DFT results

Formula & Symmetry & Method & Layer strain upon isolation from the bulk [%] & Bulk layer spacing d [Å] & min. interlayer contact length [Å] \\
\hline
rhombohedral Hf$_2$SbSe$_2$ & R$\bar{3}$m & r2SCAN+rVV10 & 0.0 & 9.61 & 3.78 \\